Calculated properties

Q: What does r²SCAN give for EuB2O4Cl [P-1]?
A: The CBM effective mass is 35.00 m0.

Q: What does r2SCAN+U give for Au1 Cr1 O2 [R-3m]?
A: The CBM effective mass is 0.85 m0.

Task: estimate the PBEsol result for Br1 Cl1 O4 Sb2 Sr2 [Pm] (superlattice with a 1 + 1 repeat).
Answer: CBM effective mass 0.91 m0

Task: estimate the r²SCAN result for Ca1 Ra1 Sn1 [Pnma].
Answer: CBM effective mass 0.30 m0

Q: What does r2SCAN+D3(BJ) give for C16H11N3 [P-1] (at 4 GPa) (remark: doubtful: the cell isn't fully relaxed)?
A: The CBM effective mass is 3.51 m0.

Q: What does r²SCAN give for Fr3La(AsO4)2 [P-3m1]?
A: The CBM effective mass is 0.40 m0.

Task: estimate the AK13 result for Cd1 Pb3 S5 Sn1 [R3m].
Answer: CBM effective mass 0.32 m0

Q: What does r²SCAN give for Cu3AgNb4O12 [P1]?
A: The CBM effective mass is 0.99 m0.

Q: What does r2SCAN+U give for B2 Ca1 Mn1 O5 [P21/c]?
A: The CBM effective mass is 0.55 m0.

Q: What does r2SCAN+rVV10 give for Br6 I1 Pa1 [C2/m]?
A: The CBM effective mass is 1.50 m0.

Q: What does r²SCAN give for Ca1 O8 Rb2 Se2 [R-3m]?
A: The CBM effective mass is 0.52 m0.

Q: What does r²SCAN give for Cr3 Rh1 S6 [R-3]?
A: The CBM effective mass is 0.39 m0.

Q: What does r²SCAN give for RbAlAsH [R3m]?
A: The CBM effective mass is 0.47 m0.

Q: What does r2SCAN+U give for CaMnAl4SiO3(PO4)3(OH)5 [C2/m]?
A: The CBM effective mass is 1.10 m0.

Q: What does LDA give for Ga1 In5 P6 [C222]?
A: The CBM effective mass is 0.04 m0.

Task: estimate the r2SCAN+rVV10 result for C10H10BCl3CuF4N2S2 [P-1].
Answer: CBM effective mass 49.00 m0